First-principles data

[r²SCAN] Sr5Ta5O17 (Pnnm): mean Bader charge on strontium atoms = 1.65 e, mean Bader charge on tantalum atoms = 2.92 e, mean Bader charge on oxygen atoms = -1.34 e
[r2SCAN+U+rVV10] LiTl2VBr6 (P-1): mean Bader charge on lithium atoms = 0.90 e, mean Bader charge on thallium atoms = 0.75 e, mean Bader charge on vanadium atoms = 1.62 e, mean Bader charge on bromine atoms = -0.67 e